DFT results

r2SCAN predicts that CoMoP (Pnma, orthorhombic) has a current spin polarization (I_maj − I_min)/(I_maj + I_min) of 28 %, a smallest principal plasma frequency of 1.54 eV, a maximum directional plasma frequency ω_p,max of 2.71 eV, an electron mean free path–resistivity product λρ_0 of 26.2 10⁻¹⁶ Ω m², a ρλ along the best axis of 17.7 10⁻¹⁶ Ω m² and a ρλ along the worst axis of 50.6 10⁻¹⁶ Ω m².

r²SCAN+rVV10 predicts that Al2NiZr5 (I4/mcm, tetragonal) has a current spin polarization (I_maj − I_min)/(I_maj + I_min) of 7 %, a root mean square Fermi velocity of 2.49 10⁵ m/s, a smallest principal plasma frequency of 2.21 eV, an electron mean free path–resistivity product λρ_0 of 19.9 10⁻¹⁶ Ω m², a ρλ along the best axis of 14.4 10⁻¹⁶ Ω m² and a ρλ along the worst axis of 24.7 10⁻¹⁶ Ω m².

r2SCAN predicts that Ni2BaGe2 (Pnma, orthorhombic) has a current spin polarization (I_maj − I_min)/(I_maj + I_min) of 0.0 %.

r2SCAN gives Ru3Zr3SiAs2 (P-62m, hexagonal) a current spin polarization (I_maj − I_min)/(I_maj + I_min) of 0.0 %.

PBEsol gives BeOs2 (I4/mmm, tetragonal) a current spin polarization (I_maj − I_min)/(I_maj + I_min) of 0.0 %.

r2SCAN gives NiBaP2 (Cmcm, orthorhombic) a current spin polarization (I_maj − I_min)/(I_maj + I_min) of 0.0 %, a smallest principal plasma frequency of 0.25 eV, a maximum directional plasma frequency ω_p,max of 0.45 eV, an electron mean free path–resistivity product λρ_0 of 817.5 10⁻¹⁶ Ω m², a ρλ along the best axis of 515.3 10⁻¹⁶ Ω m² and a root mean square Fermi velocity of 1.76 10⁵ m/s.

r²SCAN+rVV10 predicts that Ir2Ru2NdB4 (P-4, tetragonal) has a current spin polarization (I_maj − I_min)/(I_maj + I_min) of 0.0 %, a root mean square Fermi velocity of 2.89 10⁵ m/s, a smallest principal plasma frequency of 1.28 eV, an electron mean free path–resistivity product λρ_0 of 24.2 10⁻¹⁶ Ω m², a ρλ along the best axis of 10.2 10⁻¹⁶ Ω m² and a ρλ along the worst axis of 77.0 10⁻¹⁶ Ω m².

r²SCAN+rVV10 predicts that Co3Ge2Si (P6/mmm, hexagonal) has a current spin polarization (I_maj − I_min)/(I_maj + I_min) of 0.0 %, a root mean square Fermi velocity of 6.49 10⁵ m/s, a smallest principal plasma frequency of 2.23 eV, an electron mean free path–resistivity product λρ_0 of 12.1 10⁻¹⁶ Ω m², a ρλ along the best axis of 4.8 10⁻¹⁶ Ω m² and a ρλ along the worst axis of 50.1 10⁻¹⁶ Ω m².

r2SCAN gives LuHfCu3Al (P63mc) a current spin polarization (I_maj − I_min)/(I_maj + I_min) of 0.0 %.